Task: estimate the r2SCAN+rVV10 result for RbBaAsS4 (P2_1/m, no. 11).
Answer: rate of change of the band gap with pressure -129 meV/GPa, computed change in band gap per unit volumetric strain 2.16 eV, computed volume deformation potential of the minimum direct band gap 2.16 eV and bulk modulus 16.7 GPa